Simulation summary

## WRuN [C2/m]
DFT (r2SCAN) results
average distance from the Ru site to its 3 nearest neighbors: 2.174 Å